DFT results

## CsK2P (cesium potassium phosphide) (Fm-3m)
WC results
remark: doubtful
hole effective mass (harmonic mean over directions): 0.844 m_0

## AlInGa2Sb4 (aluminum indium gallium antimonide) (Pm)
MACE-MPA-0 (machine-learned potential) results
incompressibility: 48 GPa

## YAgO2 (yttrium silver oxide) (P6_3/mmc)
PET-OMAD-S (machine-learned potential) results
elastic constant C44: 25.64 GPa
VRH Poisson's ratio: 0.325

## CuGe2P2 (I-4)
PBEsol results
enthalpy of formation: 0.01 eV per atom

## LiCrVO3 (Imm2)
r2SCAN results
crystallographic density Dx: 4.88 g/cm^3
energy relative to the most stable decomposition products: 53 meV atom⁻¹
E_coh per atom: 5.39 eV per atom
electronic DOS g(EF): 0.15 per eV per atom

## CaLu2HfO6 (R3)
HSE06 results
net magnetic moment μ: 0.00 Bohr magnetons per atom

## GaSe grown at 600 °C (anion share 1) with Ag at a doping level of 10^15.3 cm⁻³
r2SCAN results
acceptor depth: 0.401 eV
common logarithm of the compensating charge per cubic centimetre: 14.61
base-10 logarithm of the equilibrium solubility in cm⁻³: 15.98
chemical-potential supersaturation: -0.124 eV

## tetragonal BaO2 (I4/mmm), +2.4% biaxial strain in the (001) plane
GW (G₀W₀@PBE) results
theoretical bandgap: 3.77 eV